Mg3Al13O2 (P-3m1, trigonal)
functional: r²SCAN
magnetization M: 0.00 μB/atom

Ba2AuIn5 (Cmcm, orthorhombic)
functional: r²SCAN
magnetization M: 0.00 μB/atom